DFT results

| Formula | Symmetry | Theory | Remark | Result |
|---|---|---|---|---|
| intermetallic V3CrAl5 | Imm2, orthorhombic | PBEsol | - | volume of the unit cell 250.5 Å³; number of atoms in the cell 18 |
| SiPb | I-4m2, tetragonal | PBEsol | - | unit cell volume 93.72 Å³; number of formula units Z 2; volume per atom 23.43 Å³ |
| Hg3SeTe2 | P3m1 | PBEsol | - | unit cell volume 196.7 Å³; number of formula units Z 1 |
| rock-salt cadmium(II) sulfide | - | HSE06+D3 | - | unit-cell volume 155.4 Å³; number of atoms in the cell 8; volume per atom 19.42 Å³ |
| intermetallic InAl | Fd-3m, cubic | PBEsol | - | volume of the unit cell 345.2 Å³; number of atoms in the cell 16; volume per atom 21.57 Å³ |
| Tl2Ra3O5Cl2 | I4/mmm, tetragonal | r2SCAN | - | volume of the unit cell 506.6 Å³; number of formula units Z 2 |
| Hg (quicksilver) | P6/mmm, hexagonal | PBE | doubtful | unit cell volume 90.54 Å³; number of atoms in the cell 3; volume per atom 30.18 Å³ |
| Be3ZnPo2Te2 | Pm, monoclinic | r2SCAN+rVV10 | - | unit-cell volume (8 atoms) 200.6 Å³; volume per atom 25.08 Å³ |
| intermetallic V2FePt6 | P-62m, hexagonal | PBEsol | not the ground state | unit-cell volume 127.1 Å³; number of formula units Z 1 |
| RuOI2 | Immm, orthorhombic | vdW-DF3-opt2 | - | unit cell volume (8 atoms) 192.9 Å³ |
| tantalum indium selenide (TaInSe2) | P-6m2, hexagonal | PET-MAD-S 1.6 (machine-learned potential) | - | unit cell volume 95.87 Å³; number of atoms in the cell 4 |
| C10H6O2N2F6 | P-1 | r2SCAN+rVV10 | - | volume of the conventional unit cell 248.6 Å³; number of formula units Z 1; volume per atom 9.560 Å³ |
| intermetallic Ni3AlZn2Ga | C2/m, monoclinic | r2SCAN | - | volume of the conventional unit cell 182.0 Å³; number of atoms in the cell 14 |
| silver thorium copper sulfide (AgThCuS3) | Cmcm, orthorhombic | SevenNet-0 (machine-learned potential) | - | cell volume 518.2 Å³; number of formula units Z 4 |
| MnCu3 | Pm-3m | MACE-MPA-0 (machine-learned potential) | not the ground state | cell volume V 50.81 Å³; number of formula units Z 1 |
| orthorhombic platinum monosilicide | - | LDA | - | unit cell volume 118.0 Å³; number of atoms in the cell 8; volume per atom 14.75 Å³ |